Calculated properties

Calculations on interstitial O (O_i) in trigonal GeSi3O8 (space group #154) with r²SCAN with HSE06 band edges yield a N_unpaired (q = +1) of 1, a N_unpaired (q = 0) of 0.00, a N_unpaired (q = -1) of 1 and a N_unpaired (q = -2) of 0.00.

Calculations on substitutional Cl on the O site (Cl_O) in hexagonal Li2O2 (space group #189) (2e site (0, 0, 0.31)) with r²SCAN with HSE06 band edges yield a N_unpaired (q = +1) of 0.00, a N_unpaired (q = 0) of 1 and a N_unpaired (q = -1) of 0.00.

With r²SCAN with HSE06 band edges, we obtain for Ti on Ge's site in TiGe2O6 (space group C2/c) a N_unpaired (q = +3) of 1, a N_unpaired (q = +2) of 0.00, a N_unpaired (q = +1) of 1 and a N_unpaired (q = 0) of 0.00.

Calculations on C on O's site in Na3AgO2 (space group Ibam) with r²SCAN with HSE06 band edges yield a N_unpaired (q = +1) of 1, a N_unpaired (q = 0) of 2 and a N_unpaired (q = -1) of 1.

With r²SCAN with HSE06 band edges, we obtain for substitutional Ni on the Zn site (Ni_Zn) in monoclinic Zn3TeS2 (space group #9) (position 4a, x/a = 0.04, y/b = 0.4, z/c = 0.03) a N_unpaired (q = +1) of 3, a N_unpaired (q = 0) of 2 and a N_unpaired (q = -1) of 1.

With r²SCAN+rVV10 with HSE06 band edges, we obtain for interstitial F (F_i) in monoclinic Nb2OF8 (space group #13) a N_unpaired (q = +1) of 0.00, a N_unpaired (q = 0) of 1 and a N_unpaired (q = -1) of 0.00.

Calculations on an Y vacancy defect (v_Y) in pyrochlore Y2Ge2O7 with r²SCAN with HSE06 band edges yield a N_unpaired (q = +3) of 0.00, a N_unpaired (q = 0) of 1, a N_unpaired (q = -1) of 0.00, a N_unpaired (q = -2) of 1 and a N_unpaired (q = -3) of 0.00.

Calculations on O vacancy in YSc3O6 (space group Ia-3) with r²SCAN with HSE06 band edges (remark: further charges may be stable) yield a N_unpaired (q = +2) of 0.00, a N_unpaired (q = +1) of 1 and a N_unpaired (q = 0) of 0.00.

With r²SCAN+rVV10 with HSE06 band edges, we obtain for a Te antisite on the Cd site (Te_Cd) in cubic Cd3ZnTe4 (space group #215) (remark: further charges may be stable) a N_unpaired (q = +2) of 0.00, a N_unpaired (q = +1) of 1, a N_unpaired (q = 0) of 0.00 and a N_unpaired (q = -2) of 0.00.

With r²SCAN+rVV10 with HSE06 band edges, we obtain for Te on Cd's site in Cd8Te7Se (space group F-43m) (site 16e at 0.62 0.62 0.62) (remark: further charges may be stable) a N_unpaired (q = +2) of 0.00, a N_unpaired (q = +1) of 1 and a N_unpaired (q = 0) of 0.00.

Calculations on Mg on W's site in 2H-WS2 (space group P63/mmc) with r²SCAN+rVV10 with HSE06 band edges (remark: further charges may be stable) yield a N_unpaired (q = 0) of 2.

Calculations on a Bi vacancy defect (v_Bi) in kyawthuite (BiSbO4) with r²SCAN with HSE06 band edges (remark: further charges may be stable) yield a N_unpaired (q = +3) of 0.00, a N_unpaired (q = +2) of 1, a N_unpaired (q = +1) of 0.00, a N_unpaired (q = -1) of 0.00 and a N_unpaired (q = -3) of 0.00.

Calculations on substitutional Sb on the Sn site (Sb_Sn) in orthorhombic SrSnO3 (space group #63) with r²SCAN with HSE06 band edges (remark: further charges may be stable) yield a N_unpaired (q = +1) of 0.00 and a N_unpaired (q = 0) of 1.

With r²SCAN+rVV10 with HSE06 band edges, we obtain for Mg on Y's site in YMgAlSe4 (space group Imma) (remark: further charges may be stable) a N_unpaired (q = 0) of 1 and a N_unpaired (q = -1) of 0.00.

Calculations on substitutional S on the F site (S_F) in monoclinic C6H2PO2F5 (space group #4) (position 2a, x/a = 0.22, y/b = 0.74, z/c = 0.64) with r²SCAN+rVV10 with HSE06 band edges yield a N_unpaired (q = +1) of 0.00, a N_unpaired (q = 0) of 1 and a N_unpaired (q = -1) of 0.00.

Calculations on substitutional Nb on the Zr site (Nb_Zr) in hexagonal SrZr6O2F22 (space group #186) (6c site (0.17, 0.83, 0.38)) with r²SCAN with HSE06 band edges (remark: The perfect crystal gains by a distortion that a defect or a carrier set off in another calculation, so it is probably unstable at 0 K, and these numbers are for the undistorted form) yield a N_unpaired (q = +1) of 0.00 and a N_unpaired (q = 0) of 1.

Calculations on Cl on O's site in Ba3SiO5 (space group I4/mcm) (site 4c at 0 0 0) with r²SCAN with HSE06 band edges (remark: further charges may be stable) yield a N_unpaired (q = +1) of 0.00 and a N_unpaired (q = 0) of 1.

With r²SCAN with HSE06 band edges, we obtain for substitutional Al on the Ti site (Al_Ti) in monoclinic Sr2TiO(PO4)2 (space group #9) (remark: further charges may be stable) a N_unpaired (q = 0) of 1 and a N_unpaired (q = -1) of 0.00.

Calculations on Mg on Sc's site in ScInS3 (space group Cmc21) with r²SCAN+rVV10 with HSE06 band edges yield a N_unpaired (q = +1) of 0.00, a N_unpaired (q = 0) of 1 and a N_unpaired (q = -1) of 0.00.

With r²SCAN with HSE06 band edges, we obtain for a S vacancy defect (v_S) in orthorhombic Mg5Se4S (space group #71) (remark: further charges may be stable) a N_unpaired (q = +2) of 0.00, a N_unpaired (q = +1) of 1 and a N_unpaired (q = 0) of 0.00.

Calculations on Cl on O's site in BaPd(SO4)2 (space group C2/m) (site 4i at 0.36 0 0.03) with r²SCAN with HSE06 band edges yield a N_unpaired (q = +1) of 0.00, a N_unpaired (q = 0) of 1 and a N_unpaired (q = -1) of 0.00.

With r²SCAN with HSE06 band edges, we obtain for O vacancy in SrGeTeO6 (space group P312) (remark: further charges may be stable) a N_unpaired (q = +2) of 0.00, a N_unpaired (q = +1) of 1 and a N_unpaired (q = 0) of 0.00.

With r²SCAN with HSE06 band edges, we obtain for substitutional Ni on the Li site (Ni_Li) in wurtz-stannite Li2CdSiS4 (remark: further charges may be stable) a N_unpaired (q = +2) of 3, a N_unpaired (q = +1) of 2, a N_unpaired (q = 0) of 1 and a N_unpaired (q = -1) of 0.00.

Calculations on substitutional Si on the B site (Si_B) in monoclinic Sr3B2S6 (space group #15) with r²SCAN with HSE06 band edges yield a N_unpaired (q = +1) of 0.00, a N_unpaired (q = 0) of 1 and a N_unpaired (q = -1) of 0.00.